ZrNb<sub>3</sub>Al<sub>2</sub>C<sub>2</sub> in P3m1, phosphorus-on-carbon substitution (next to 3 Nb and 3 Zr), 1 in 8; r²SCAN+D3(BJ); energy of substitution: 1.27 eV
SnGe<sub>11</sub> in Pm, antimony-on-germanium substitution (site 1 of 11), 1 in 44; DFT-PBEsol (remark: doubtful); energy of substitution: 0.53 eV
PtPd3P in C2/m, Ag substituting for Pt, 1 in 6; SG4 (remark: doubtful: it includes the strain energy of another functional's geometry); energy of substitution: 0.55 eV
MgLa2Si2 in P4/mbm, Ba substituting for La, 1 in 12; DFT-PBEsol; energy of substitution: 1.24 eV
Sc<sub>2</sub>ZnO<sub>4</sub> spinel, copper-on-zinc substitution, 1 in 4; DFT-PBEsol; energy of substitution: 2.78 eV
chalcopyrite AgInTe<sub>2</sub>, zinc-on-indium substitution, 1 in 8; DFT (LDA) (remark: doubtful: it includes the strain energy of another functional's geometry); energy of substitution: 0.51 eV
KLi6BiO6 in R-3m, Sb substituting for Bi, 1 in 4; DFT-PBEsol; energy of substitution: -2.35 eV
MgCd<sub>2</sub>SeTe<sub>2</sub> in P1, iodine-on-selenium substitution (next to 2 Cd and 2 Mg), 1 in 6; DFT-PBEsol; energy of substitution: 1.06 eV
ZrSnS<sub>4</sub>, bismuth-on-tin substitution in a sheet, 1 in 6; AM05 (remark: doubtful: it includes the strain energy of another functional's geometry); energy of substitution: 0.88 eV
ScAlO<sub>3</sub> perovskite in Pnma, lithium-on-scandium substitution, 1 in 8; WC (remark: doubtful: it includes the strain energy of another functional's geometry); energy of substitution: 8.31 eV
Pd<sub>2</sub>Ge in I4/mmm, gallium-on-germanium substitution, 1 in 8; DFT-PBEsol; energy of substitution: -0.09 eV
Ga<sub>4</sub>Al<sub>2</sub>N<sub>5</sub>P in Cm, carbon-on-phosphorus substitution, 1 in 6; DFT-r2SCAN (remark: doubtful); energy of substitution: -0.13 eV
beta-BiTaO<sub>4</sub>, ruthenium-on-bismuth substitution (site 2 of 2), 1 in 4; MACE-MPA-0 (machine-learned potential); energy of substitution: 3.41 eV
α-WO<sub>3</sub> in P4/ncc, cadmium-on-tungsten substitution, 1 in 8; DFT-PBEsol (remark: doubtful); energy of substitution: 12.11 eV
Ca<sub>2</sub>Pt<sub>7</sub>GaP<sub>3</sub> in F222, sulfur-on-phosphorus substitution (4-fold site), 1 in 12; DFT-HSE06; energy of substitution: 0.14 eV
PtGaSi in F-43m, lead-on-silicon substitution, 1 in 8; r²SCAN+SOC; energy of substitution: 1.28 eV
Ti<sub>2</sub>MnSe<sub>6</sub> in C2/m, vanadium-on-titanium substitution, 1 in 6; DFT-HSE06 (remark: doubtful: it includes the strain energy of another functional's geometry); energy of substitution: 1.03 eV
rock-salt ZrN in Fm-3m, C substituting for N, 1 in 16; DFT-r2SCAN; energy of substitution: 1.41 eV
L12 TiRh<sub>3</sub>, manganese-on-titanium substitution, 1 in 8; MACE-MPA-0 (machine-learned potential); energy of substitution: 2.09 eV
ThSi2-type YSi2 in I41/amd, Ge substituting for Si, 1 in 20; MACE-MPA-0 (machine-learned potential); energy of substitution: 0.22 eV
Ti<sub>2</sub>NbMo<sub>3</sub>N<sub>6</sub> in R3, tungsten-on-titanium substitution (site 1 of 2), 1 in 8; PET-MAD-S 1.6 (machine-learned potential); energy of substitution: 2.71 eV
RbInBiH in R3m, Sb substituting for Bi, 1 in 8; vdW-DF2 (remark: doubtful: it includes the strain energy of another functional's geometry); energy of substitution: -0.19 eV
TiSn<sub>4</sub>S<sub>2</sub>Se<sub>8</sub> in P3m1, chlorine-on-sulfur substitution (site 2 of 2), 1 in 6; DFT-r2SCAN (remark: doubtful: it includes the strain energy of another functional's geometry); energy of substitution: -0.23 eV
ZrTiSe4 in P2/m, Nb substituting for Zr, 1 in 4; r²SCAN+D3(BJ)-ATM; energy of substitution: 1.99 eV
L12 TiCo3 in Pm-3m, As substituting for Co, 1 in 24; DFT-PBEsol (remark: doubtful); energy of substitution: -1.45 eV
Al<sub>6</sub>P<sub>2</sub>As<sub>3</sub>Sb in Pm, silicon-on-phosphorus substitution (site 2 of 2), 1 in 8; DFT-PBEsol; energy of substitution: 2.20 eV
In<sub>4</sub>Au<sub>3</sub>SnBi in P3m1, lead-on-indium substitution (site 2 of 4), 1 in 16; PET-MAD-S 1.6 (machine-learned potential); energy of substitution: 0.31 eV
Mo2Cr3Fe in R-3m, V substituting for Mo, 1 in 8; DFT-HSE06 (remark: doubtful: the cell isn't fully relaxed); energy of substitution: -0.27 eV
ordered CdS<sub>0.5</sub>Se<sub>0.5</sub> in P-4m2, tellurium-on-selenium substitution, 1 in 8; DFT-HSE06 (remark: doubtful: it includes the strain energy of another functional's geometry); energy of substitution: 0.50 eV
Ca<sub>2</sub>Cu<sub>4</sub>ZnGe<sub>3</sub> in P-4m2, aluminum-on-zinc substitution, 1 in 4; vdW-DF2 (remark: doubtful: it includes the strain energy of another functional's geometry); energy of substitution: -0.37 eV
MgY<sub>2</sub>AlN in P4/mmm, carbon-on-nitrogen substitution, 1 in 8; DFT-r2SCAN; energy of substitution: 2.66 eV
In2Ga3N5 in I-4m2, O substituting for N (site 2 of 3), 1 in 25; r²SCAN+rVV10; energy of substitution: -1.80 eV